tetragonal magnesium zinc iron oxide Mg14ZnFeO16 (P4/mmm, tetragonal)
functional: r2SCAN+U
volume: 9.4 Å³/atom

rhombohedral Nb2CSe2 (R-3m, rhombohedral)
functional: r2SCAN+rVV10
elastic constant (C11): 258 GPa
elastic constant (C12): 52.3 GPa
elastic constant (C13): 22.9 GPa
elastic constant (C33): 56.6 GPa
elastic constant (C44): 12.2 GPa
elastic constant (C14): -4.6 GPa

orthorhombic yttrium molybdenum boride YMoB4 (Pbam, orthorhombic)
functional: HSE06+SOC
undoped conductivity over relaxation time (300 K): 0.00015 ×10¹⁸ per Ω m s
undoped conductivity over relaxation time (600 K): 0.085 ×10¹⁸ per Ω m s
undoped conductivity over relaxation time (900 K): 0.85 ×10¹⁸ per Ω m s

orthorhombic niobium beryllium carbide Nb3BeC (Cmcm, orthorhombic), (011) slab
functional: r2SCAN
work function: 3.87 eV

monoclinic mercury protactinium bromide Hg2PaBr4 (C2/m, monoclinic)
functional: r2SCAN+rVV10
mean Bader basin volume (Hg): 39.7 Å³
mean Bader basin volume (Pa): 21.0 Å³
mean Bader basin volume (Br): 36.3 Å³

monoclinic La6CBi3 (P2_1/c, monoclinic)
functional: r2SCAN+rVV10
net magnetic moment: 0.00 μB/atom

Hf3Ru2Au (P4/mmm)
functional: PBEsol
remark: without LO-TO splitting
highest zone-center phonon frequency: 198 cm-1

tetragonal manganese iron nickel nitride Mn2FeNiN (P4/mmm, tetragonal)
functional: r2SCAN
permittivity at 633 nm (ε1): 7.4
permittivity at 633 nm (ε2): 18

Sr2PdPt4Ga3 (P-4m2)
functional: r2SCAN
field gradient Vzz (Sr): 3.32 ×10²¹ V/m²
field gradient's asymmetry (Sr): 0.02
quadrupole coupling size (Sr): 24.5 MHz
highest NQR line (Sr): 4.09 MHz
field gradient Vzz (Pd): -0.97 ×10²¹ V/m²
field gradient's asymmetry (Pd): 0.00

ZrTiSe5S (Pm)
functional: GFN1-xTB (tight binding)
density of states within about 0.4 eV of the Fermi level: 0.503 states/eV per atom
highest zone-centre vibration of the computed cell: 360.9 cm⁻¹

Sc6AuZn5 (Cmmm)
functional: r2SCAN
resistivity times mean free path along worst axis: 23.2 ×10⁻¹⁶ Ω m²

Cs2KInCl6 (Fm-3m)
functional: HSE06
volume: 33.9 Å³/atom

trigonal barium lead sulfide BaPb2S3 (P-3m1, trigonal), phosphorus at the sulfur position (P_S) (next to 3 Ba and 3 Pb), 16.7% P doping
functional: r2SCAN
lattice constant a: 4.313 Å
lattice constant c: 10.63 Å
mean distance from the doped site to its 6 nearest neighbours: 3.059 Å
change in volume per atom: -0.701 %

rhombohedral hafnium vanadium carbide Hf2VC2 (R-3m, rhombohedral)
functional: LDA
formation energy: -0.63 eV/atom

monoclinic intermetallic YAu8Zn2 (C2/m, monoclinic)
functional: r2SCAN
interband ε2 (3 eV): 8.5
interband ε2 (5 eV): 5.7

orthorhombic Ba5TeSe4 (Immm, orthorhombic), valence-band holes
functional: r2SCAN+SOC
Seebeck coefficient at 900 K (doping 1e+18 per cm³): 699 μV/K
Seebeck coefficient at 900 K (doping 1e+19 per cm³): 501 μV/K
Seebeck coefficient at 900 K (doping 1e+20 per cm³): 306 μV/K
Seebeck coefficient at 900 K (doping 1e+21 per cm³): 129 μV/K

trigonal lanthanum yttrium oxide La5YO9 (P3m1, trigonal)
functional: r2SCAN
lattice constant a: 3.893 Å
lattice constant c: 18.23 Å
density: 6.434 g/cm³
mean distance to the nearest neighbour: 2.395 Å

rhombohedral Tl2FBr (R-3m, rhombohedral)
functional: PBEsol
lowest optical phonon at the zone centre (negative if imaginary): 34.26 cm⁻¹
mean electronic relative permittivity: 5.620
long-wavelength refractive index (mean over directions): 2.371

tetragonal PuLaO2I2 (P4mm, tetragonal)
functional: r2SCAN+rVV10
energy above hull: 7 meV/atom
cohesive energy: 5.66 eV/atom
density: 7.24 g/cm³
formation energy with spin-orbit coupling: -2.885 eV/atom

monoclinic barium vanadium oxide Ba3V4O13 (C2/c, monoclinic)
functional: r2SCAN
percent change of axes for 1 percent of volume (a): 0.03
percent change of axes for 1 percent of volume (b): 0.26
percent change of axes for 1 percent of volume (c): 0.39

Hf3NiCu2Zn3 (P-62m)
functional: r2SCAN
plasma frequency: 3.59 eV
rms Fermi velocity: 3.35 ×10⁵ m/s
resistivity times mean free path: 13.8 ×10⁻¹⁶ Ω m²
lowest plasma frequency: 2.34 eV
highest plasma frequency: 5.26 eV
resistivity times mean free path along best axis: 6.25 ×10⁻¹⁶ Ω m²

HgCdTeSe (R3m), electrons
functional: r2SCAN+SOC
remark: The undoped crystal's own electrons and holes change the coefficient by 10 μV/K or more up to 10¹⁸ per cm³ at 300 K, up to 10¹⁹ at 600 K and up to 10¹⁹ at 900 K, and the second set's often at heavier doping and lower temperature too. Those values hang on the overlap, and on giving electrons and holes the same relaxation time. r2SCAN can close a real gap. HSE06 gives these bands a gap of 0.10 eV
Seebeck coefficient at 900 K (doping 1e+18 per cm³): -45 μV/K
Seebeck coefficient at 900 K (doping 1e+19 per cm³): -78 μV/K
Seebeck coefficient at 900 K (doping 1e+20 per cm³): -63 μV/K

tetragonal intermetallic Sc2ZrPt2 (P4/mbm, tetragonal)
functional: r2SCAN
absorption of a small sphere in water (400 to 700 nm): 19 μm²/μm³
absorption of a small sphere in water (700 to 1350 nm): 4.2 μm²/μm³

tetragonal intermetallic La2IrGa8 (P4/mmm, tetragonal)
functional: r2SCAN
electrons per atom (filled shells, La 5d): 2.6
band centre from the Fermi level (filled shells, La 5d): -2.64 eV
electrons per atom (filled shells, La 4f): 0.2
band centre from the Fermi level (filled shells, La 4f): -1.47 eV
electrons per atom (filled shells, Ir 5d): 8.0
band centre from the Fermi level (filled shells, Ir 5d): -3.14 eV

hexagonal intermetallic YPd2Zn3 (P6/mmm, hexagonal)
functional: r2SCAN
bulk modulus: 118 GPa

monoclinic C14H12MnN6O6 (P2_1/c, monoclinic)
functional: r2SCAN+rVV10
Curie Weiss temperature: -0.85 K

CaMg2S3 (P-3m1)
functional: r2SCAN
energy above hull: 28 meV/atom
cohesive energy: 4.30 eV/atom
density: 2.64 g/cm³

a-Te46Ge35Se19
functional: r2SCAN+rVV10
remark: a learned potential made the glass
mean Born charge (Ge): 2.16 e
mean Born charge (Se): -1.78 e
mean Born charge (Te): -0.87 e

tetragonal iridium copper oxide IrCuO4 (I4_1md, tetragonal), (110) slab, 6.6 Å slab
functional: HISS
surface ionization energy: 7.70 eV

trigonal rubidium potassium copper selenide RbKCu2Se2 (P-3m1, trigonal)
functional: optPBE-vdW
shear modulus (Hill average): 22.10 GPa
Young's modulus (Hill average): 54.67 GPa
elastic constant C11: 87.10 GPa
elastic constant C12: 30.04 GPa
elastic constant C13: 13.73 GPa

tetragonal hafnium ruthenium rhodium germanide HfRuRhGe (I-4m2, tetragonal)
functional: r2SCAN
colour CIELAB (L*): 75
colour CIELAB (a*): 0.00
colour CIELAB (b*): -3
colour CIELAB (C*): 3

YTiSi (P4/nmm)
functional: r2SCAN
field gradient Vzz (Si): 0.53 ×10²¹ V/m²
field gradient's asymmetry (Si): 0.00